rhombohedral ZnIn2SnO6 (space group R3) by the Wannier-Mott model (on r²SCAN's masses and permittivity) (remark: by the Wannier-Mott model) → calculated binding energy of the exciton that the optical gap counts 0.13 eV